{"formula": "AgPd₆Mn₂", "sg": "C2/m", "xc": "r²SCAN", "unit-cell volume [Å³]": 272.9, "number of formula units Z": 2, "volume per atom [Å³]": 15.16}
{"formula": "Zn₂Cu₄HfMg", "sg": "P4/mmm", "xc": "MACE-MPA-0 (machine-learned potential)", "volume of the unit cell [Å³]": 115.6, "number of atoms in the cell": 8, "volume per atom [Å³]": 14.45}